DFT results

PdAu5Zn2 (Pbam); r2SCAN; lightness (L*) 82; CIELAB a* 3; CIE b* 9; CIE 1976 a,b chroma 9
yttrium aluminum silicide (Y2AlSi2) (No. 127); r2SCAN; lightness (L*) 77; CIELAB a* 0.00; CIE b* -3; CIE 1976 a,b chroma 3
Y-Au-Zn compound Y4Au2Zn (No. 166); r2SCAN; lightness (L*) 72; CIELAB a* 4; CIE b* 13; CIE 1976 a,b chroma 13
magnesium nickel silicide (MgNiSi2) (No. 63); r2SCAN; lightness (L*) 82; CIELAB a* 0.00; CIE b* 3; CIE 1976 a,b chroma 3
Ca3Pd2Zn9 (Immm); r2SCAN; lightness (L*) 89; CIELAB a* -3; CIE b* 8; CIE 1976 a,b chroma 9
Ti-Ni-Pd compound Ti3Ni3Pd (No. 176); r2SCAN; lightness (L*) 80; CIELAB a* 0.00; CIE b* -3; CIE 1976 a,b chroma 3
Sr-Ni-Zn compound Sr4NiZn3 (No. 25); r2SCAN; lightness (L*) 83; CIELAB a* 1; CIE b* 4; CIE 1976 a,b chroma 4
Ba2Ge2Si (No. 12); r2SCAN; lightness (L*) 69; CIELAB a* 2; CIE b* 0.00; CIE 1976 a,b chroma 2
Ni-Pt-Al compound NiPtAl2 (No. 123); r2SCAN; lightness (L*) 71; CIELAB a* -3; CIE b* -3; CIE 1976 a,b chroma 5
Hf-Au compound HfAu (No. 129); r2SCAN; lightness (L*) 75; CIELAB a* 0.00; CIE b* -5; CIE 1976 a,b chroma 5
Sc4Pd5Zn (P4/mmm); r2SCAN; lightness (L*) 74; CIELAB a* -3; CIE b* 18; CIE 1976 a,b chroma 19
Pt-Cu-Zn compound PtCu4Zn4 (No. 139); r2SCAN; lightness (L*) 84; CIELAB a* 7; CIE b* 11; CIE 1976 a,b chroma 13
La-Mg-Ag compound LaMgAg (No. 189); r2SCAN; lightness (L*) 82; CIE b* 5; CIE 1976 a,b chroma 5
Y2Se (Cmcm); r2SCAN+rVV10; lightness (L*) 68; CIELAB a* -2; CIE b* 7; CIE 1976 a,b chroma 7
Ti-Ta-Mn-Ru compound TiTaMnRu (No. 99); r2SCAN; lightness (L*) 81; CIELAB a* -2; CIE b* -1; CIE 1976 a,b chroma 2
Ru-Ag-Zn compound RuAg2Zn5 (No. 139); r2SCAN; lightness (L*) 74; CIELAB a* 4; CIE b* -5; CIE 1976 a,b chroma 7
Hf-Ni-Zn compound Hf4NiZn (No. 124); r2SCAN; lightness (L*) 80; CIELAB a* -1; CIE b* 10; CIE 1976 a,b chroma 10
Mg-Ni-Al compound Mg2Ni7Al12 (No. 174); r2SCAN; lightness (L*) 78; CIELAB a* 3; CIE b* 1; CIE 1976 a,b chroma 3
Sc-Rh-Zn compound Sc2Rh3Zn (No. 164); r2SCAN; lightness (L*) 76; CIELAB a* 1; CIE b* 9; CIE 1976 a,b chroma 9
SrRu2BP (I4mm); r2SCAN; lightness (L*) 69; CIELAB a* -2; CIE b* 3; CIE 1976 a,b chroma 3
strontium gallium germanide (Sr3Ga2Ge3) (No. 63); r2SCAN; lightness (L*) 74; CIELAB a* -1; CIE b* -4; CIE 1976 a,b chroma 4
V-Fe-Ru-Ir compound VFeRuIr (No. 47); r2SCAN; lightness (L*) 84; CIELAB a* 1; CIE b* -2; CIE 1976 a,b chroma 2
Ba-Sn compound BaSn2 (No. 227); r2SCAN; lightness (L*) 81; CIELAB a* 5; CIE b* 8; CIE 1976 a,b chroma 9
thorium platinum germanide (ThPt2Ge2) (No. 129); r2SCAN; lightness (L*) 74; CIELAB a* 4; CIE b* -2; CIE 1976 a,b chroma 4